## interface between Rh(111) and tetragonal zirconia-structured HfO2(101)
r2SCAN+rVV10 with HSE06 band edges results
electron barrier height: 2.95 eV

## Se in place of Ge or Si at the interface of PtSi(110) on Si0.5Ge0.5(111), 1.25×10¹⁴ per cm²
r²SCAN results
remark: the Fermi level reaches a band edge; an idealized interface; this method failed its lab check
ΦBn: 0.58 eV
p-type SBH: 0.01 eV